ordered NiPtGe0.5Si1.5 in Pm by DFT (PBE) => volume of the unit cell (8 atoms) 114.3 Å³, volume per atom 14.28 Å³